DFT results

| Crystal | Symmetry | Case | Method | Remark | Result |
|---|---|---|---|---|---|
| tetragonal Pd<sub>4</sub>CuZn<sub>3</sub> | I4/mmm | - | r2SCAN | - | ħω_p (intraband, unscreened) 6.22 eV; minimum unscreened plasma energy over polarizations 5.67 eV; Q<sub>LSP</sub> (−ε′/ε″) at 633 nm 0.47; total solar absorptance of an opaque surface 34 %; visible light transmission (VLT) through a 10 nm film 32 %; spectral width of the hyperbolic regime 0.00 eV |
| monoclinic GeTa<sub>2</sub>O<sub>6</sub> | Cc | point defect N<sub>O</sub>, site 4a at 0.42 0.42 0.08, in the growth that favours it most | r²SCAN with HSE06 band edges | - | ΔE<sub>f</sub>(q = +2) with the Fermi energy at the VBM 1.02 eV; ΔE<sub>f</sub>(q = +1) with the Fermi energy at the VBM 1.59 eV; ΔE<sub>f</sub>(q = 0) with the Fermi energy at the VBM 2.23 eV; ΔE<sub>f</sub>(q = -1) with the Fermi energy at the VBM 3.40 eV |
| rhombohedral KCmTe<sub>2</sub> | R-3m | - | r²SCAN+rVV10 | - | size of the spin moment μ<sub>S</sub> per curium atom with spin-orbit interaction included 6.69 μB |
| tetragonal LaPtGa<sub>2</sub>Al<sub>4</sub> | P4/mmm | - | r2SCAN | - | ρλ product along the least favorable axis 29.9 ×10⁻¹⁶ Ω m² |
| monoclinic Hf<sub>3</sub>Zn<sub>2</sub>Al<sub>4</sub> | C2/m | - | r2SCAN | - | elastic constant C<sub>44</sub> 99.9 GPa; elastic constant C<sub>55</sub> 73.3 GPa; elastic constant C<sub>66</sub> 95.1 GPa; elastic constant C<sub>15</sub> -2.8 GPa; elastic constant C<sub>25</sub> 6.6 GPa; elastic constant C<sub>35</sub> -15.6 GPa |
| Ni2Rh4Sn2B | I4/mmm | - | r2SCAN | metallic, and in good metals electrons carry most of the heat | B/G ratio 2.47; longitudinal elastic wave velocity (v<sub>l</sub>) 5.52 km s⁻¹; S-wave velocity V<sub>S</sub> 2.83 km s⁻¹; Debye velocity 3.17 km s⁻¹; Debye characteristic temperature 395 K; lower limit of lattice thermal conductivity 1.1 W/(m·K) |
| tetragonal Ag<sub>2</sub>ZnAl | P4/mmm | - | r2SCAN | - | real part ε<sub>1</sub> of the complex permittivity for 633 nm light -9.2; ε<sub>2</sub> at 633 nm 26 |
| zircon-type LuVO4 | I41/amd | +1.6% biaxial strain in the (001) plane | HSE06 | - | lowest optical phonon frequency at Γ (imaginary shown as negative) 102.0 cm^-1 |
| monoclinic La<sub>2</sub>YScS<sub>6</sub> | P2<sub>1</sub>/c | - | r2SCAN | without LO-TO splitting | highest optical phonon frequency at Γ 348 cm^-1 |
| tetragonal Hf<sub>3</sub>TaC<sub>4</sub> | P4/mmm | - | WC | - | electronic DOS in a window of about ±0.2 eV centered on the Fermi energy 0.193 states/eV per atom |
| cubic NaSrPd<sub>4</sub> | F-43m | - | r2SCAN | - | shortest Pd–Pd distance 2.71 angstrom; Na–Pd nearest-neighbor distance 3.19 angstrom; Sr–Pd nearest-neighbor distance 3.19 angstrom |
| orthorhombic Pd<sub>3</sub>S | Cmcm | - | r²SCAN+DMFT at 600 K with a fixed double counting, paramagnetic | - | E<sub>g</sub> (DMFT, paramagnetic) 0.0 eV; mass enhancement m*/m from DFT+DMFT 1.10; Sommerfeld coefficient γ per formula unit from DMFT 1.7 mJ/(mol K²); largest single-axis instantaneous local moment from dynamical mean-field theory 0.73 μB; maximum persistent local moment μ<sub>loc</sub> (one Cartesian component, paramagnetic DMFT) 0.00 μB |
| tetragonal copper magnesium tin selenide | I-4 | point defect V<sub>Se</sub>, in the growth that favours it most | r²SCAN with HSE06 band edges | further charges may be stable | ΔE<sub>f</sub>(q = 0) with the Fermi energy at the VBM 1.44 eV |
| orthorhombic SnGe<sub>4</sub>Te<sub>5</sub> | Immm | - | r²SCAN+rVV10 | - | Sn 5s PDOS per atom integrated over occupied states 1.8; Sn 5s-band center vs. E<sub>F</sub> (occupied states) -6.61 eV; Sn 5p PDOS per atom integrated over occupied states 2.0; Ge 4s PDOS per atom integrated over occupied states 1.9; Ge 4s-band center vs. E<sub>F</sub> (occupied states) -7.86 eV; Ge 4p PDOS per atom integrated over occupied states 2.2 |
| tetragonal La<sub>2</sub>Sc<sub>2</sub>CSb<sub>2</sub> | I4/mmm | - | r2SCAN | - | magnetic moment 0.2 Bohr magnetons per atom |
| rhombohedral Pb<sub>3</sub>GeSe<sub>4</sub> | R-3m | - | GFN1-xTB (tight binding) | - | lowest optical phonon frequency at Γ (imaginary shown as negative) -193.9 cm^-1 |